Simulation summary

Task: estimate the PBEsol, quasi-harmonic to first order, at constant pressure result for U₂Mo₃Si₄ [P2₁/c].
Answer: Cp at 300 K (PBEsol) 209.7 J/(mol K)

Q: What does PBEsol, quasi-harmonic to first order, at constant pressure, with the electrons' part, if any give for TiNb₂GeC₂ [P6₃/mmc]?
A: The Cp at 300 K (PBEsol) is 120.6 J/(mol K).

Task: estimate the PBEsol, quasi-harmonic to first order, at constant pressure, with the electrons' part, if any result for YScAu [Pnma].
Answer: Cp at 300 K (PBEsol) 75.0 J/(mol K)

Task: estimate the PBEsol, quasi-harmonic to first order, at constant pressure result for Ni3InN [Pm-3m].
Answer: Cp at 300 K (PBEsol) 113.5 J/(mol K)

Q: What does PBEsol, quasi-harmonic to first order, at constant pressure, with the electrons' part, if any give for PrPdIn₅ [P4/mmm]?
A: The Cp at 300 K (PBEsol) is 177.1 J/(mol K).

Task: estimate the PBEsol, quasi-harmonic to first order, at constant pressure, with the electrons' part, if any result for Zr₃As [Pnma].
Answer: Cp at 300 K (PBEsol) 97.6 J/(mol K)

Task: estimate the PBEsol, quasi-harmonic to first order, at constant pressure, with the electrons' part, if any result for OsPdP₆ [C2/m].
Answer: Cp at 300 K (PBEsol) 168.0 J/(mol K)

Q: What does PBEsol, quasi-harmonic to first order, at constant pressure, with the electrons' part, if any give for Mo2Zn9Al3 [P-3m1]?
A: The Cp at 300 K (PBEsol) is 333 J/(mol K).

Task: estimate the PBEsol, quasi-harmonic to first order, at constant pressure, with the electrons' part, if any result for ThMn₂B₆ [Immm].
Answer: Cp at 300 K (PBEsol) 147.6 J/(mol K)

Q: What does PBEsol, quasi-harmonic to first order, at constant pressure, with the electrons' part, if any give for Dy₂NiAs₂ [R3̄m]?
A: The Cp at 300 K (PBEsol) is 121.5 J/(mol K).

Q: What does PBEsol, quasi-harmonic to first order, at constant pressure, with the electrons' part, if any give for filled skutterudite LaFe₄P₁₂?
A: The Cp at 300 K (PBEsol) is 360 J/(mol K).

Task: estimate the PBEsol, quasi-harmonic to first order, at constant pressure, with the electrons' part, if any result for AlB2-type ZrB2 [P6/mmm].
Answer: Cp at 300 K (PBEsol) 48.6 J/(mol K)
In the lab, ZrB2 (P6/mmm) shows a heat capacity of 48.2 J/(mol K) (C32, 298 K).

Q: What does PBEsol, quasi-harmonic to first order, at constant pressure, with the electrons' part, if any give for BeB2C2 [Pmmn]?
A: The Cp at 300 K (PBEsol) is 57.0 J/(mol K).

Q: What does PBEsol, quasi-harmonic to first order, at constant pressure, with the electrons' part, if any give for ZrPtSi [Pnma]?
A: The Cp at 300 K (PBEsol) is 69.0 J/(mol K).

Q: What does PBEsol, quasi-harmonic to first order, at constant pressure, with the electrons' part, if any give for Tb₂NiAsP [P6₃/mmc]?
A: The Cp at 300 K (PBEsol) is 119.5 J/(mol K).

Task: estimate the PBEsol, quasi-harmonic to first order, at constant pressure, with the electrons' part, if any result for Nb₅B₃C [Cmcm].
Answer: Cp at 300 K (PBEsol) 174.6 J/(mol K)

Task: estimate the PBEsol, quasi-harmonic to first order, at constant pressure result for CaPdTl [P6̄2m].
Answer: Cp at 300 K (PBEsol) 76.2 J/(mol K)

Q: What does PBEsol, quasi-harmonic to first order, at constant pressure, with the electrons' part, if any give for La4PdTl12 [Im-3m]?
A: The Cp at 300 K (PBEsol) is 440 J/(mol K).

Q: What does PBEsol, quasi-harmonic to first order, at constant pressure, with the electrons' part, if any give for ordered LiBr₀.₇₅Cl₀.₂₅ [I4̄2m]?
A: The Cp at 300 K (PBEsol) is 46.2 J/(mol K).

Task: estimate the PBEsol, quasi-harmonic to first order, at constant pressure, with the electrons' part, if any result for Mg₅Ni₂Ge [I4/mcm].
Answer: Cp at 300 K (PBEsol) 190.4 J/(mol K)

Q: What does PBEsol, quasi-harmonic to first order, at constant pressure, with the electrons' part, if any give for HoCoIn5 [P4/mmm]?
A: The Cp at 300 K (PBEsol) is 175.7 J/(mol K).

Task: estimate the PBEsol, quasi-harmonic to first order, at constant pressure, with the electrons' part, if any result for NiGa₅ [I4/mcm].
Answer: Cp at 300 K (PBEsol) 149.4 J/(mol K)

Q: What does PBEsol, quasi-harmonic to first order, at constant pressure, with the electrons' part, if any give for ZrGe (zirconium monogermanide) [Cmcm]?
A: The Cp at 300 K (PBEsol) is 48.0 J/(mol K).

Task: estimate the PBEsol, quasi-harmonic to first order, at constant pressure, with the electrons' part, if any result for Tb4Sb3 [I-43d].
Answer: Cp at 300 K (PBEsol) 178.5 J/(mol K)